TlCrF3 (P3121) | r²SCAN+U+rVV10 | cell volume V (Z = 3): 224.1 Å³
In3Ga2N4As (Imm2) | GFN1-xTB (tight binding) | unit-cell volume: 338.8 Å³ | number of atoms in the cell: 20
NbVCP (P-6m2) | r2SCAN | volume of the unit cell: 98.80 Å³ | number of formula units Z: 2
In3Ga2P2As3 (Cm) | PBEsol | unit cell volume: 494.8 Å³ | number of atoms in the cell: 20
CaAgAsS4 (I-4) | r2SCAN | unit cell volume (14 atoms): 387.2 Å³
Cr3C2 (Cmcm) | r2SCAN | conventional cell volume: 183.0 Å³ | number of formula units Z: 4 | volume per atom: 9.150 Å³
In4PAsSb2 (P3m1) | PBE | cell volume: 254.8 Å³ | number of formula units Z: 1 | volume per atom: 31.85 Å³
CaAgAl (Imma) | r2SCAN | cell volume V: 253.7 Å³ | number of formula units Z: 4
LaTiNbO6 (Pna21) | r2SCAN | volume of the unit cell (36 atoms): 453.2 Å³
defect pyrochlore RbFe2F6 | r2SCAN | unit-cell volume (Z = 4): 523.1 Å³
2H-tin disulfide (P-3m1) | LDA | unit cell volume (Z = 1): 64.25 Å³
orthorhombic perovskite calcium zirconium sulfide | r²SCAN+rVV10 | cell volume: 439.8 Å³ | number of atoms in the cell: 20
alpha-strontium metatantalate | MS2 | unit cell volume: 472.3 Å³ | number of atoms in the cell: 36 | volume per atom: 13.12 Å³
gallium-I | WC | unit cell volume: 156.6 Å³ | number of atoms in the cell: 8
ScBa2NbO6 (P4/mmm) | r2SCAN | unit cell volume (10 atoms): 140.4 Å³
Nb2BAs (P63/mmc) | r2SCAN | volume of the conventional unit cell (8 atoms): 119.1 Å³
Cs2HgSn3S8 (P212121) | vdW-DF3-opt2 | unit cell volume (56 atoms): 1673 Å³
Ni3CuAl6 (P3m1) | EAM (force field) | conventional cell volume (Z = 1): 158.0 Å³
MgGa2SnN4 (Pmm2) | r2SCAN | volume of the unit cell: 101.5 Å³ | number of formula units Z: 1
PtNiSi (F-43m) | LAK | unit-cell volume (Z = 4): 171.1 Å³
antifluorite sodium oxide | r2SCAN | unit cell volume (Z = 4): 166.2 Å³
RhCo2Ru2Al5 (P4/mmm) | optB88-vdW | volume of the unit cell: 127.9 Å³ | number of formula units Z: 1
Cs6AuSbTe (P-6) | r²SCAN+rVV10 | cell volume V (9 atoms): 447.0 Å³
Sr8MgIn2 (Immm) | r2SCAN | cell volume (22 atoms): 922.7 Å³